* monoclinic Cu2InTeS2 (Cc): r2SCAN meta-GGA centroid of the occupied Te 5s PDOS (E_F = 0) -11.35 eV, number of 5p electrons per tellurium atom in filled states 4.5, centroid of the occupied Te 5p PDOS (E_F = 0) -2.79 eV, number of 3p electrons per sulfur atom in filled states 4.8, centroid of the occupied S 3p PDOS (E_F = 0) -3.82 eV
* tetragonal Ag2MgInS4 (I-4): r2SCAN meta-GGA centroid of the occupied S 3p PDOS (E_F = 0) -2.47 eV
* monoclinic KTl2NiBr6 (P21/c): r²SCAN+U+rVV10 centroid of the occupied Ni 3d PDOS (E_F = 0) -3.85 eV, number of 4p electrons per bromine atom in filled states 5.4, centroid of the occupied Br 4p PDOS (E_F = 0) -1.94 eV
* tetragonal LaNiPdSbAs (P4/nmm): r2SCAN meta-GGA centroid of the occupied Pd 4d PDOS (E_F = 0) -3.16 eV, number of 5s electrons per antimony atom in filled states 1.6, centroid of the occupied Sb 5s PDOS (E_F = 0) -10.02 eV, number of 5p electrons per antimony atom in filled states 3.4, centroid of the occupied Sb 5p PDOS (E_F = 0) -4.07 eV, number of 4s electrons per arsenic atom in filled states 1.6
* TaNb3C2As2 (P3m1): r2SCAN meta-GGA centroid of the occupied As 4s PDOS (E_F = 0) -12.08 eV, number of 4p electrons per arsenic atom in filled states 3.6, centroid of the occupied As 4p PDOS (E_F = 0) -4.15 eV
* Yb2Mn12P7 (P-6): r2SCAN meta-GGA centroid of the occupied P 3p PDOS (E_F = 0) -4.70 eV
* orthorhombic Y4SbSe3 (Cmmm): r²SCAN+rVV10 centroid of the occupied Se 4p PDOS (E_F = 0) -5.21 eV
* RbNiUSe3 (Cmcm): r²SCAN+rVV10 centroid of the occupied U 5f PDOS (E_F = 0) -0.78 eV, number of 4p electrons per selenium atom in filled states 4.6, centroid of the occupied Se 4p PDOS (E_F = 0) -3.21 eV
* monoclinic CsPdPaSe3 (P21/m): r²SCAN+rVV10 centroid of the occupied Pa 5f PDOS (E_F = 0) -2.14 eV, number of 4p electrons per selenium atom in filled states 4.5, centroid of the occupied Se 4p PDOS (E_F = 0) -3.54 eV
* Ag2PTeSe4 (P1): r²SCAN+rVV10 centroid of the occupied Te 5p PDOS (E_F = 0) -4.05 eV, number of 4p electrons per selenium atom in filled states 4.5, centroid of the occupied Se 4p PDOS (E_F = 0) -3.33 eV